{"compound": "hexagonal Laves phase TaCr2", "method": "PET-OMat-S (machine-learned potential)", "unit cell volume (Z = 4) [Å³]": 166.6, "volume per atom [Å³]": 13.88}
{"compound": "Ni3Se8", "space_group": "R-3", "method": "OFR2", "conventional cell volume (hexagonal axes, 33 atoms) [Å³]": 609.5}
{"compound": "Cs3AlGa2Bi3H3", "space_group": "R3, No. 146", "method": "DFT (LDA)", "cell volume (hexagonal axes, 36 atoms) [Å³]": 1003}
{"compound": "Co4Ge3Sb6Se3", "space_group": "R-3, No. 148", "method": "DFT-r2SCAN", "cell volume V (hexagonal axes, Z = 6) [Å³]": 1998}
{"compound": "K7Ca8Bi8MgCl48", "space_group": "P1, No. 1", "method": "HSEsol", "unit cell volume (72 atoms) [Å³]": 2242}
{"compound": "ZnGeO3 ilmenite", "method": "DFT-PBEsol", "unit cell volume (hexagonal axes) [Å³]": 297.5, "number of formula units Z": 6, "volume per atom [Å³]": 9.918}
{"compound": "hexagonal CdS", "method": "PBE+D3", "volume of the unit cell (4 atoms) [Å³]": 99.92}
{"compound": "spinel ZnIn2O4", "method": "DFT (LDA)", "cell volume [Å³]": 687.3, "number of formula units Z": 8}
{"compound": "La5LuO9", "space_group": "Cm", "method": "MACE-MPA-0 (machine-learned potential)", "unit cell volume (30 atoms) [Å³]": 487.9, "volume per atom [Å³]": 16.26}
{"compound": "P4S3Br2", "space_group": "P21/m, No. 11", "method": "r2SCAN+D4", "unit-cell volume [Å³]": 501.7, "number of formula units Z": 2}
{"compound": "C6H22F4N2Sn", "space_group": "P-1, No. 2", "method": "PET-MAD-S 1.6+D3(BJ) (machine-learned potential)", "cell volume [Å³]": 296.4, "number of formula units Z": 1}
{"compound": "LaFeSb2", "space_group": "Pmma, No. 51", "method": "DFT-r2SCAN", "unit cell volume (Z = 4) [Å³]": 409.4}
{"compound": "BaSrO2", "space_group": "Cmmm, No. 65", "method": "MACE-MPA-0 (machine-learned potential)", "unit cell volume [Å³]": 419.0, "number of formula units Z": 4}
{"compound": "MgIrAgIn", "space_group": "F-43m", "method": "DFT-r2SCAN", "volume of the unit cell [Å³]": 272.2, "number of formula units Z": 4, "volume per atom [Å³]": 17.01}
{"compound": "GaAlSb2", "space_group": "P3m1, No. 156", "method": "MACE-MPA-0 (machine-learned potential)", "volume of the unit cell [Å³]": 119.4, "number of atoms in the cell": 4}
{"compound": "Y2ScAlN4", "space_group": "R3m, No. 160", "method": "PET-OMAD-S (machine-learned potential)", "volume of the unit cell (hexagonal axes) [Å³]": 287.3, "number of atoms in the cell": 24}
{"compound": "chalcopyrite MgSiN2", "space_group": "I-42d, No. 122", "method": "MACE-MPA-0+D3(BJ) (machine-learned potential)", "cell volume V [Å³]": 168.6, "number of formula units Z": 4}
{"compound": "O'3-NaNiO2", "method": "MS2", "unit-cell volume (Z = 2) [Å³]": 78.00}
{"compound": "GaAlTeS", "space_group": "P3m1", "method": "r2SCAN+D3(BJ)", "cell volume [Å³]": 104.1, "number of formula units Z": 1}
{"compound": "Cu", "method": "CHGNet 0.3.0 (machine-learned potential)", "unit cell volume [Å³]": 47.32, "number of atoms in the cell": 4}
{"compound": "LiVTe2", "space_group": "P-3m1, No. 164", "method": "DFT-PBE", "unit cell volume (Z = 1) [Å³]": 93.00}
{"compound": "Dy4FeZn4Ge6", "space_group": "Cmc21", "method": "DFT-PBE", "unit cell volume [Å³]": 1195, "number of atoms in the cell": 60}
{"compound": "YTiB4", "space_group": "P6/mmm", "method": "DFT (LDA)", "cell volume V [Å³]": 58.44, "number of formula units Z": 1}
{"compound": "SnGeC4", "space_group": "P3m1, No. 156", "method": "PET-OMAD-S (machine-learned potential)", "volume of the conventional unit cell [Å³]": 130.2, "number of formula units Z": 2, "volume per atom [Å³]": 10.85}